DFT results

formula, space group, functional, result
LiLuSeS, "P1, No. 1", DFT-PBEsol, volume of the unit cell (12 atoms) 240.3 Å³
WPI, "P6̄m2, No. 187", rev-vdW-DF2, conventional cell volume 122.1 Å³; number of atoms in the cell 6
Rb₂Li₂Mg₃H₃F₇, "I4mm, No. 107", r2SCAN+rVV10, unit-cell volume 397.5 Å³; number of formula units Z 2
Ba-Zn-Bi compound Ba₃Zn₃Bi₄, "Cm, No. 8", DFT-r2SCAN, volume of the conventional unit cell 679.0 Å³; number of atoms in the cell 20; volume per atom 33.95 Å³
rubidium osmium sulfide (Rb₃OsS₄), "I4/mmm, No. 139", DFT-r2SCAN, unit cell volume (Z = 2) 476.0 Å³
magnesium copper indium sulfide (Mg₂CuInS₄), "I4̄2m, No. 121", DFT-PBEsol, conventional cell volume (Z = 2) 346.0 Å³; volume per atom 21.62 Å³
yttrium phosphide (YP₂), "Pnma, No. 62", DFT-r2SCAN, cell volume (12 atoms) 228.5 Å³; volume per atom 19.04 Å³
manganese iridium telluride (MnIrTe), "F4̄3m, No. 216", DFT-r2SCAN, unit cell volume 233.5 Å³; number of atoms in the cell 12
Na₃WO₃N, "Pmn2₁, No. 31", r2SCAN+rVV10, unit cell volume (16 atoms) 247.5 Å³
Al-Pd-Ga compound AlPd₂Ga, "Cmcm, No. 63", HSEsol, conventional cell volume 224.1 Å³; number of atoms in the cell 16
La₂AsTe, "R3m, No. 160", SCAN+rVV10, volume of the conventional unit cell (hexagonal axes) 381.8 Å³; number of atoms in the cell 12; volume per atom 31.81 Å³
Zn₄Se₃Te, "Pmm2, No. 25", PET-MAD-S 1.6 (machine-learned potential), unit cell volume (8 atoms) 192.8 Å³
Cd₅SnS₄Te₂, "P3m1, No. 156", DFT-r2SCAN, cell volume (Z = 1) 358.2 Å³
lithium mercury bromide (LiHgBr₃), "C2/m, No. 12", DFT (LDA), unit cell volume 537.5 Å³; number of atoms in the cell 20
niobium iron boride (NbFeB), "I4₁/amd, No. 141", DFT-r2SCAN, volume of the conventional unit cell 277.9 Å³; number of formula units Z 8
Li-Mg-Pt compound LiMg₂Pt, "Fm3̄m, No. 225", DFT-r2SCAN, cell volume V 259.8 Å³; number of atoms in the cell 16